First-principles data

ordered PbHg2Se1.5S1.5 (space group P1) by r2SCAN -> volume 29.5 Å³ per atom